Simulation summary

| Formula | Space group | Functional | Result |
|---|---|---|---|
| B2 Lu1 Ru3 | P6/mmm, No. 191 | PBEsol | volume of the unit cell (6 atoms) 75.96 Å³ |
| PrCo2P2 | I4/mmm | r2SCAN | unit cell volume (Z = 2) 154.2 Å³ |
| In4 Mg7 | C2/m, No. 12 | r2SCAN | unit cell volume (Z = 2) 496.5 Å³ |
| C3 Cr1 Nb1 Sc2 | Cmcm, No. 63 | r2SCAN | unit-cell volume (28 atoms) 354.2 Å³ |
| As2 Ga5 P2 Sb1 | I$\bar{4}$m2, No. 119 | LDA | unit cell volume 441.8 Å³; number of formula units Z 2; volume per atom 22.09 Å³ |
| Fe1 Hf2 Pt9 | P4/mmm, No. 123 | r2SCAN | unit cell volume 187.4 Å³; number of atoms in the cell 12 |
| La2Co2PbGe3Si2 | Ima2 | PBEsol | conventional cell volume 748.5 Å³; number of formula units Z 4 |
| 1T-FeI$_{2}$ | - | r2SCAN+rVV10 | unit-cell volume (Z = 1) 94.56 Å³ |